DFT results

[PBE0] IrSi3 (P63mc): heat of formation = 0.1 eV atom⁻¹